First-principles data

MgGa3 [Pm-3m] | DFT-HSE06 | volume of the conventional unit cell: 72.87 Å³ | number of formula units Z: 1
orthorhombic Sr₄AgGa₃ [Pmm2] | DFT-r2SCAN | volume of the conventional unit cell (Z = 1): 251.0 Å³ | volume per atom: 31.38 Å³
YSc4N5 [I4/m] | MACE-MPA-0 (machine-learned potential) | volume of the conventional unit cell: 244.9 Å³ | number of atoms in the cell: 20
trigonal Cd₂SeTe [P3m1] | bond-order (force field) | volume of the conventional unit cell: 122.7 Å³ | number of formula units Z: 1
orthorhombic InAlB₂Sb₂P₂ [Pmm2] | DFT-r2SCAN | volume of the conventional unit cell: 159.9 Å³ | number of formula units Z: 1
tetragonal ordered CaS₀.₅Te₀.₅ [P4/mmm] | PBEsol+D3(BJ) | volume of the conventional unit cell: 103.9 Å³ | number of atoms in the cell: 4
tetragonal K₂GeI₄ [I4/mmm] | DFT-r2SCAN | volume of the conventional unit cell (14 atoms): 604.5 Å³
tetragonal NbNi₂Al₃ [P4/mmm] | DFT-r2SCAN | volume of the conventional unit cell: 79.77 Å³ | number of formula units Z: 1 | volume per atom: 13.29 Å³
orthorhombic CHPO [Pmn2₁] | DFT-r2SCAN | volume of the conventional unit cell (8 atoms): 73.68 Å³
orthorhombic CsReO₃S [Pnma] | DFT-r2SCAN | volume of the conventional unit cell (Z = 4): 560.9 Å³ | volume per atom: 23.37 Å³
orthorhombic Ta₂Au₃ [Fmmm] | DFT-r2SCAN | volume of the conventional unit cell: 347.5 Å³ | number of atoms in the cell: 20 | volume per atom: 17.38 Å³
tetragonal La₂Pd₄AuGa₃ [P-4m2] | DFT-r2SCAN | volume of the conventional unit cell: 199.0 Å³ | number of formula units Z: 1
orthorhombic Ga₂InAsSb₂ [Imm2] | r2SCAN+rVV10+SOC | volume of the conventional unit cell (12 atoms): 340.3 Å³
monoclinic Ga₂AlB₂P₅ [Cm] | PET-OMAD-S+D3(BJ) (machine-learned potential) | volume of the conventional unit cell (20 atoms): 316.8 Å³
L10 CoNi [P4/mmm] | SevenNet-0 (machine-learned potential) | volume of the conventional unit cell: 21.63 Å³ | number of atoms in the cell: 2 | volume per atom: 10.81 Å³
tetragonal NiAu₃ [P4/mmm] | HSE12s | volume of the conventional unit cell (4 atoms): 62.87 Å³
orthorhombic HfIrPtNi [Pmmm] | DFT-PBEsol | volume of the conventional unit cell (4 atoms): 58.22 Å³
cubic TlSbSe₂ [Fd-3m] | DFT-r2SCAN | volume of the conventional unit cell: 1825 Å³ | number of formula units Z: 16 | volume per atom: 28.51 Å³
TaMo [Cmmm] | PET-OMAD-S (machine-learned potential) | volume of the conventional unit cell: 65.44 Å³ | number of atoms in the cell: 4
tetragonal AgSbO₂ [P4mm] | SevenNet-l3i5+D3(BJ) (machine-learned potential) | volume of the conventional unit cell (Z = 1): 56.56 Å³ | volume per atom: 14.14 Å³
orthorhombic CuBS₂ [Pna2₁] | DFT-r2SCAN | volume of the conventional unit cell (16 atoms): 225.6 Å³
monoclinic Sc₃YGaN₅ [Cm] | PET-OMat-S (machine-learned potential) | volume of the conventional unit cell: 239.1 Å³ | number of formula units Z: 2
CuAu-ordered GaAlAs₂ [P-4m2] | PW91 | volume of the conventional unit cell: 94.77 Å³ | number of formula units Z: 1 | volume per atom: 23.69 Å³
t-zirconium(IV) oxide | DFT-r2SCAN | volume of the conventional unit cell (Z = 2): 67.78 Å³